tetragonal Mn₃Pd₁₂Bi [P4/mmm] / r²SCAN+SOC / total spin magnetisation (μ₀M_spin) 0.70 T